Compound, Space group, Functional, Result
Pt2BiSbAs2, "P21, no. 4", DFT-LDA, volume of the conventional unit cell (12 atoms) 243.1 Å³; volume per atom 20.26 Å³
Ba2PbTiO6, "Fm-3m, no. 225", SevenNet-l3i5 (machine-learned potential), cell volume 589.5 Å³; number of atoms in the cell 40
CdZnS2, "P3m1, no. 156", PET-OMat-S (machine-learned potential), conventional cell volume 369.6 Å³; number of formula units Z 4
Cs2Fe2ZrMo6O24, P-1, r2SCAN+U, unit cell volume (35 atoms) 609.4 Å³
MnP-type IrSi, "Pnma, no. 62", PET-MAD-S 1.6 (machine-learned potential), volume of the conventional unit cell (8 atoms) 115.2 Å³
TaVW2, "F-43m, no. 216", DFT (r2SCAN), cell volume (16 atoms) 251.0 Å³; volume per atom 15.69 Å³
AgCrS2, "P63/mmc, no. 194", DFT (r2SCAN), cell volume (8 atoms) 156.6 Å³; volume per atom 19.58 Å³
MoN, "P63/mmc, no. 194", DFT (PBEsol), conventional cell volume (Z = 4) 78.47 Å³; volume per atom 9.809 Å³